C₁₄H₁₀HgN₆S₂ in C2/c, monoclinic was studied in DFT-HSE06, where its theoretical band gap equals 3.18 eV.